Q: What does Boltzmann equation in PET-MAD, on a structure that the potential relaxed and DFT didn't give for YScB2O6 in R-3, rhombohedral (temperature: 300, grain: 20)?
A: The mean LTC at 300 K (phonon Boltzmann equation, machine-learned force field) is 8.13 W m⁻¹ K⁻¹, the κ_L along the highest-κ_L direction (BTE, MLIP, 300 K) is 8.60 W m⁻¹ K⁻¹, the κ_L along the lowest-κ direction at 300 K (MLIP, BTE) is 7.90 W m⁻¹ K⁻¹, the ratio of largest to smallest principal lattice thermal conductivity at 300 K from the phonon Boltzmann equation with a machine-learnt potential is 1.09, the direction-averaged LTC in the isotopically pure limit at 300 K (MLP-based phonon BTE) is 8.21 W m⁻¹ K⁻¹ and the average phonon broadening relative to mode frequency at 300 K from the BTE with a machine-learning force field is 1.84 %.

Task: estimate the Boltzmann equation in PET-MAD, on a structure that the potential relaxed and DFT didn't result for Fe3Ga2Si3 in P-1, triclinic (temperature: 300).
Answer: mean LTC at 300 K (phonon Boltzmann equation, machine-learned force field) 6.90 W m⁻¹ K⁻¹, κ_L along the highest-κ_L direction (BTE, MLIP, 300 K) 7.63 W m⁻¹ K⁻¹, κ_L along the lowest-κ direction at 300 K (MLIP, BTE) 5.95 W m⁻¹ K⁻¹, ratio of largest to smallest principal lattice thermal conductivity at 300 K from the phonon Boltzmann equation with a machine-learnt potential 1.28, direction-averaged LTC in the isotopically pure limit at 300 K (MLP-based phonon BTE) 7.00 W m⁻¹ K⁻¹ and average phonon broadening relative to mode frequency at 300 K from the BTE with a machine-learning force field 0.96 %

Task: estimate the Boltzmann equation in PET-MAD, on a structure that the potential relaxed and DFT didn't result for HgAl4As4Te in Imm2, orthorhombic (temperature: 300).
Answer: mean LTC at 300 K (phonon Boltzmann equation, machine-learned force field) 2.66 W m⁻¹ K⁻¹, κ_L along the highest-κ_L direction (BTE, MLIP, 300 K) 3.88 W m⁻¹ K⁻¹, κ_L along the lowest-κ direction at 300 K (MLIP, BTE) 0.98 W m⁻¹ K⁻¹, ratio of largest to smallest principal lattice thermal conductivity at 300 K from the phonon Boltzmann equation with a machine-learnt potential 3.98, direction-averaged LTC in the isotopically pure limit at 300 K (MLP-based phonon BTE) 2.67 W m⁻¹ K⁻¹ and average phonon broadening relative to mode frequency at 300 K from the BTE with a machine-learning force field 2.74 %

Q: What does Boltzmann equation in PET-MAD, on a structure that the potential relaxed and DFT didn't give for HgIn2SnP4 in I-42m, tetragonal (temperature: 300, grain: 50)?
A: The mean LTC at 300 K (phonon Boltzmann equation, machine-learned force field) is 8.47 W m⁻¹ K⁻¹, the κ_L along the highest-κ_L direction (BTE, MLIP, 300 K) is 8.63 W m⁻¹ K⁻¹, the κ_L along the lowest-κ direction at 300 K (MLIP, BTE) is 8.15 W m⁻¹ K⁻¹, the ratio of largest to smallest principal lattice thermal conductivity at 300 K from the phonon Boltzmann equation with a machine-learnt potential is 1.06, the direction-averaged LTC in the isotopically pure limit at 300 K (MLP-based phonon BTE) is 8.61 W m⁻¹ K⁻¹ and the average phonon broadening relative to mode frequency at 300 K from the BTE with a machine-learning force field is 0.58 %.